Within r²SCAN, Ni$_{27}$Bi$_{15}$S$_{16}$ (nickel bismuth sulfide) [Pm] is found to have a unit cell volume of 1032 Å³ and a number of atoms in the cell of 58. InGaSe2 [P4/mmm] was studied in PET-OMAD-S (machine-learned potential), where its unit cell volume (4 atoms) equals 89.88 Å³. W3ZrS6Te2 [Imm2] was studied in rVV10, where its unit cell volume (24 atoms) equals 519.7 Å³. LiYI$_4$ (lithium yttrium iodide) [C2/m] was studied in rev-vdW-DF2, where its unit cell volume (Z = 8) equals 1774 Å³ and its volume per atom equals 36.96 Å³. KH$_3$Se$_2$O$_6$ [Pbcn] was studied in GGA-PBE, where its unit cell volume equals 714.7 Å³ and its number of formula units Z equals 4. Within GGA-PBEsol, Cd$_4$HgS$_2$Se$_3$ [R3m] is found to have a unit cell volume (hexagonal axes) of 809.4 Å³, a number of formula units Z of 3 and a volume per atom of 26.98 Å³. MgZn$_3$O$_4$ (magnesium zinc oxide) [Pm-3m] was studied in DFT-LDA, where its unit cell volume equals 74.30 Å³ and its number of atoms in the cell equals 8. Within GGA-PBEsol, AuBe5-type HfNi$_5$ is found to have a unit cell volume (Z = 4) of 284.7 Å³ and a volume per atom of 11.86 Å³.